Simulation summary

| Formula | Symmetry | Case | Functional | Result |
|---|---|---|---|---|
| CuMn2InSe4 | I-42m | - | r2SCAN+rVV10 and HSE06 | strongest infrared line 202 cm-1; strongest infrared line's intensity 366 km/mol; total infrared intensity 1135 km/mol; highest polar longitudinal frequency 250 cm-1 |
| Cd4BeS5 | I-4 | (132) surface, ending in S over Cd4BeS3 | r2SCAN meta-GGA | mean surface energy 0.48 J/m²; mean tensile surface stress averaged over directions 0.1 N/m |
| lutetium oxyhydride (LuHO) | P2_1/c | (100) slab | r2SCAN meta-GGA | surface ionization energy 5.94 eV |
| γ-nickel orthosilicate | - | (001)-plane biaxial strain: +3% | PBEsol+U | magnetic moment 0.57 μB per atom |